Within DFT (r2SCAN), triclinic BO3S3Sm3 [P-1] is found to have an upper limit of the phonon spectrum of 1339 cm^-1, a frequency of the uppermost LO branch as q → 0 of 1339 cm^-1, an average phonon frequency ⟨ω⟩ of 340 cm^-1, a Debye temperature θ_D from the average phonon frequency of 653 K, a largest gap in the vibrational density of states (VDOS) of 293 cm^-1 and a zero-point energy of 63.3 meV/atom.
Within DFT (r2SCAN), scheelite-type INaO4 [I41/a] is found to have an upper limit of the phonon spectrum of 873 cm^-1, a frequency of the uppermost LO branch as q → 0 of 873 cm^-1, an average phonon frequency ⟨ω⟩ of 342 cm^-1, a Debye temperature θ_D from the average phonon frequency of 656 K, a largest gap in the vibrational density of states (VDOS) of 414 cm^-1 and a zero-point energy of 63.6 meV/atom.